{"compound": "VO2", "space_group": "I41/amd", "method": "DFT (r2SCAN)", "remark": "another spin order may be lower", "magnetic moment [μB per formula unit]": 1.00}
{"compound": "CrNi2", "space_group": "Cmcm", "method": "DFT (r2SCAN)", "magnetic moment [μB per formula unit]": 0.00}
{"compound": "L12 Fe3Pd", "space_group": "Pm-3m", "method": "DFT (PBE)", "magnetic moment [μB per formula unit]": 8.52}
{"compound": "TiAg", "space_group": "Pmma", "method": "r2SCAN+SOC", "remark": "another spin order may be lower", "magnetic moment [μB per formula unit]": 1.31}